DFT results

Compound; Space group; Theory; Result
BaHgPuTe₃; P2₁/m; r2SCAN+rVV10; volume of the conventional unit cell (Z = 2) 403.7 Å³
Sc₂InSe; P6₃/mmc; DFT (PBEsol); cell volume (Z = 2) 174.1 Å³